First-principles data

Calculations on Fm-3m Rh(110) on top of Pm-3m HoMg(110) with r²SCAN+rVV10 yield an interfacial work of separation of 4.61 J m-2, a shortest interatomic distance across the interface of 2.63 Å and a contact potential difference Φ(Rh) − Φ(HoMg) of 0.758 eV.
Calculations on I4/mcm Hf2Ge(211) on top of Fm-3m Au(100), fit 2 with r²SCAN+rVV10 yield an interfacial work of separation of 3.27 J m-2, a shortest interatomic distance across the interface of 2.54 Å and a contact potential difference Φ(Hf2Ge) − Φ(Au) of -0.895 eV.
Calculations on a stack of two GeS monolayers with r²SCAN+rVV10 yield a work of adhesion of 0.454 J m-2, an interlayer shear stiffness of 42.4 GPa/nm and a gap between the layers' outermost nuclei of 2.64 Å.
With r²SCAN+rVV10, we obtain for the NiAl(110)/YF3(001) (β-YF3 type) interface (remark: this method failed a lab check: a work of adhesion's change between two substrates) an interfacial work of separation of 0.65 J m-2, a Wad (capped at 2γ_metal) of 0.65 J m-2 and a θc of 132 degrees.
Calculations on P6/mmm ThNi2(10-11) on top of C2/m As2Te3(100) with r²SCAN+rVV10 (remark: this method failed a lab check: work of separation) yield an interfacial work of separation of 2.10 J m-2.
Calculations on P-62m Pt2Ge(11-21) on top of Pnma NiSi(111) with r²SCAN+rVV10 yield an interfacial work of separation of 3.15 J m-2, a shortest interatomic distance across the interface of 2.31 Å and a contact potential difference Φ(Pt2Ge) − Φ(NiSi) of 0.735 eV.
Calculations on the Ag(001)/CaF2(111) (fluorite type) interface with r²SCAN+rVV10 (remark: this method failed a lab check: a work of adhesion's change between two substrates) yield an interfacial work of separation of 0.41 J m-2, a Wad (capped at 2γ_metal) of 0.41 J m-2 and a θc of 133 degrees.
Calculations on the NiAl(110)/La2SiO5(100) (X1 oxyorthosilicate type) interface with r²SCAN+rVV10 (remark: this method failed its lab check) yield an interfacial work of separation of 0.90 J m-2, a Wad (capped at 2γ_metal) of 0.90 J m-2 and a θc of 123 degrees.
With r²SCAN+rVV10, we obtain for Pm-3m TaIr3(110) on top of P4_2/mnm SnO2(110) (remark: this method failed a lab check: work of separation) an interfacial work of separation of 2.29 J m-2.
Calculations on Pnma PtGe(001) on top of Pnma SrRuO3(010) with r²SCAN+rVV10 yield an interfacial work of separation of 2.07 J m-2, a shortest interatomic distance across the interface of 1.79 Å and a contact potential difference Φ(PtGe) − Φ(SrRuO3) of -0.02 eV.
Calculations on the Cu3Au(111)/ZnO(10−10) (wurtzite type) interface with r²SCAN+rVV10 (remark: this method failed a lab check: a work of adhesion's change between two substrates) yield an interfacial work of separation of 1.49 J m-2, a Wad (capped at 2γ_metal) of 1.49 J m-2 and a θc of 95.0 degrees.
With r²SCAN+rVV10, we obtain for K(110) on LaScO3(100) (orthorhombic perovskite structure) (remark: this method failed a lab check: a work of adhesion's change between two substrates) an interfacial work of separation of 0.48 J m-2, a Wad (capped at 2γ_metal) of 0.26 J m-2 and a θc of 0 degrees.
With r²SCAN+rVV10, we obtain for Fd-3m HfW2(100) on top of Cmcm InPO4(011) (remark: this method failed a lab check: work of separation) an interfacial work of separation of 2.93 J m-2.
Calculations on Pnma Fe3C(010) on top of R-3c Al2O3(01-12) with r²SCAN+rVV10 (remark: this method failed a lab check: work of separation) yield an interfacial work of separation of 2.12 J m-2.
With r²SCAN+rVV10, we obtain for P2_1/m Pt6Si5(001) on top of Pm-3m LaMg(110) an interfacial work of separation of 3.15 J m-2, a shortest interatomic distance across the interface of 2.68 Å and a contact potential difference Φ(Pt6Si5) − Φ(LaMg) of 1.75 eV.
Calculations on I4/mmm Ba3In2O6(001) on Fm-3m GeTe(100) with r²SCAN+rVV10 yield an interfacial work of separation of 0.93 J m-2 and a shortest interatomic distance across the interface of 1.92 Å.
With r²SCAN+rVV10, we obtain for P-4m2 InGaP2(100) [zincblende (110)] on Ibam SiSe2(010) an interfacial work of separation of 0.19 J m-2, a shortest interatomic distance across the interface of 3.38 Å and an interface dipole potential step ΔV of 0.33 eV.
With r²SCAN+rVV10, we obtain for Fm-3m NbC(100) on top of Fm-3m PbSe(100) (remark: this method failed a lab check: work of separation) an interfacial work of separation of 0.929 J m-2.
Calculations on Fm-3m NdSe(100) on top of Pm-3n Nb3Au(100) with r²SCAN+rVV10 yield an interfacial work of separation of 2.01 J m-2, a shortest interatomic distance across the interface of 2.82 Å and a contact potential difference Φ(NdSe) − Φ(Nb3Au) of -1.79 eV.
Calculations on Fm-3m MgO(100) on top of P6_3/mmc AgCoO2(10-10) with r²SCAN+rVV10 yield an interfacial work of separation of 0.878 J m-2, a shortest interatomic distance across the interface of 2.04 Å and an interface dipole potential step ΔV of -0.974 eV.
With r²SCAN+rVV10, we obtain for P-62m Yb3Si5(10-10) on top of P6_3mc CdSe(10-10) (remark: this method failed a lab check: work of separation) an interfacial work of separation of 1.31 J m-2.
Calculations on I4_1/amd GdVO4(110) on top of R-3m ScAlCO(01-12) with r²SCAN+rVV10 yield an interfacial work of separation of 1.27 J m-2, a shortest interatomic distance across the interface of 1.80 Å and an interface dipole potential step ΔV of 0.98 eV.
Calculations on P4/nmm CuMnAs(001) on top of P6_3/mmc Tb(10-10) with r²SCAN+rVV10 yield an interfacial work of separation of 2.98 J m-2, a shortest interatomic distance across the interface of 2.66 Å and a contact potential difference Φ(CuMnAs) − Φ(Tb) of 1.52 eV.
Calculations on Fm-3m HfN(100) on top of Cmcm BaPd(010) with r²SCAN+rVV10 yield an interfacial work of separation of 0.777 J m-2, a shortest interatomic distance across the interface of 2.95 Å and a contact potential difference Φ(HfN) − Φ(BaPd) of 0.000566 eV.
With r²SCAN+rVV10, we obtain for Pmmn Cu3Sn(001) on top of Cm AlGa3N4(010) [wurtzite (11-20)] (remark: this method failed a lab check: work of separation) an interfacial work of separation of 1.09 J m-2.
With r²SCAN+rVV10, we obtain for F-43m AlSb(110) on top of C222_1 BaNb2O6(010) an interfacial work of separation of 1.10 J m-2, a shortest interatomic distance across the interface of 1.78 Å and an interface dipole potential step ΔV of 1.09 eV.
Calculations on Fm-3m SrO(100) on top of P6_3mc BeO(10-10) with r²SCAN+rVV10 yield an interfacial work of separation of 0.766 J m-2, a shortest interatomic distance across the interface of 1.63 Å and an interface dipole potential step ΔV of -2.06 eV.
Calculations on I-42d CuInSe2(103) on I-42d CuGaSe2(103), fit 3 with r²SCAN+rVV10 yield an interfacial work of separation of 1.48 J m-2, a shortest interatomic distance across the interface of 2.39 Å and an interfacial dipole shift of 0.20 eV.
With r²SCAN+rVV10, we obtain for the Tl(0001)/MgO(001) (rock salt type) interface (remark: this method failed a lab check: a work of adhesion's change between two substrates) an interfacial work of separation of 0.49 J m-2, a Wad (capped at 2γ_metal) of 0.49 J m-2 and a θc of 87 degrees.
With r²SCAN+rVV10, we obtain for Pnma LaYO3(110) on top of Fd-3m ZnGa2O4(111), fit 3 an interfacial work of separation of 2.40 J m-2, a shortest interatomic distance across the interface of 1.94 Å and an interface dipole potential step ΔV of -1.46 eV.
With r²SCAN+rVV10, we obtain for Fm-3m KBr(100) on top of I4/mmm Rb2CaH4(001), fit 2 an interfacial work of separation of 0.163 J m-2, a shortest interatomic distance across the interface of 3.05 Å and an interface dipole potential step ΔV of 0.347 eV.
Calculations on I4/mmm KAgO(110) on top of Cmcm InPO4(010) with r²SCAN+rVV10 yield an interfacial work of separation of 0.49 J m-2, a shortest interatomic distance across the interface of 2.71 Å and an interface dipole potential step ΔV of -2.40 eV.